Calculated properties

| crystal | space group | case | method | volume [Å³/atom] |
|---|---|---|---|---|
| SrRh2Zn9 | I41/amd | - | r2SCAN meta-GGA | 16 |
| Cs2ScI5 | P4/mmm, no. 123 | uniaxial strain ε = -0.75% along [001] | GGA-PBEsol | 47 |